DFT results

beta-tungsten monoboride [No. 63] / DFT-LDA / mean density of states in a window of roughly ±0.2 eV centred on E_F 0.401 states/eV per atom / ⟨v_F⟩ 6.623 10⁵ m/s
trigonal ordered Hf0.5Zr1.5PbAs [No. 156] / HSE06 hybrid DFT / mean density of states in a window of roughly ±0.2 eV centred on E_F 0.645 states/eV per atom / elastic stiffness constant C11 98.22 GPa / elastic stiffness constant C12 119.7 GPa / elastic stiffness constant C13 93.26 GPa / elastic stiffness constant C33 135.5 GPa / elastic stiffness constant C44 90.69 GPa
trigonal Ti2Zr3WC3 [No. 156], in the unit cell of Ti2Ta3WC3 / DFT-LDA / mean density of states in a window of roughly ±0.2 eV centred on E_F 0.853 states/eV per atom
tetragonal CaAu2Si2 [No. 139] / r2SCAN meta-GGA / mean density of states in a window of roughly ±0.2 eV centred on E_F 0.259 states/eV per atom
orthorhombic Ti7Rh [No. 71] / r2SCAN meta-GGA / mean density of states in a window of roughly ±0.2 eV centred on E_F 1.226 states/eV per atom
monoclinic Pd5Se [No. 12], (010) surface, t_film = 10.8 Å / r2SCAN+D3(BJ) / mean density of states in a window of roughly ±0.2 eV centred on E_F 0.826 states/eV per atom
monoclinic HfTi2CrC4 [No. 12], (010) surface, t_film = 6.1 Å / DFT (PBEsol) / mean density of states in a window of roughly ±0.2 eV centred on E_F 0.388 states/eV per atom / highest spin magnetic moment among all atomic sites 0.000 μ_B
MnAu5 [P-62m], at 9 GPa / HSE06 hybrid DFT / mean density of states in a window of roughly ±0.2 eV centred on E_F 0.262 states/eV per atom / DOS spin polarization near E_F -15.36 % / highest spin magnetic moment among all atomic sites 4.543 μ_B
trigonal Nb2MoO6 [No. 162] / LAK / mean density of states in a window of roughly ±0.2 eV centred on E_F 0.711 states/eV per atom
orthorhombic LaYCuGe [No. 38] / optB88-vdW / mean density of states in a window of roughly ±0.2 eV centred on E_F 0.938 states/eV per atom / ⟨v_F⟩ 2.463 10⁵ m/s
triclinic Pd7Al [No. 2] / DFT (PBEsol) / mean density of states in a window of roughly ±0.2 eV centred on E_F 1.217 states/eV per atom
cubic La3AlO [No. 221], +1.12% shear, axes [110] and [001] / sX-LDA / mean density of states in a window of roughly ±0.2 eV centred on E_F 0.373 states/eV per atom / strain-induced change in total energy 0.376 meV atom⁻¹ / shear stress 0.439 GPa